Within PBEsol, the (110) surface of PtSbAs (P21/c, No. 14) (d_slab = 8.8 Å) is found to have a DOS within ~0.2 eV of EF of 0.370 states/eV per atom.